Calculated properties

The (110) face of NH₄BPO₄F (P2₁3, cubic) (H-terminated, with H, a half-occupied layer of N₂O₂, 3 H and NH₂BPO₂F beneath) was studied in r2SCAN, where its position of filled surface states above the valence band edge equals 1.07 eV and its half the trace of the surface stress tensor (tensile positive) equals -0.1 N/m. Holes in BaMgSiS4 (P21/m) was studied in HSE06+SOC, where its 300 K Seebeck coefficient when doped to 1e+18 carriers per cubic centimeter equals 605 μV K⁻¹, its 300 K Seebeck coefficient when doped to 1e+19 carriers per cubic centimeter equals 408 μV K⁻¹, its 300 K Seebeck coefficient when doped to 1e+20 carriers per cubic centimeter equals 219 μV K⁻¹ and its 300 K Seebeck coefficient when doped to 1e+21 carriers per cubic centimeter equals 61 μV K⁻¹.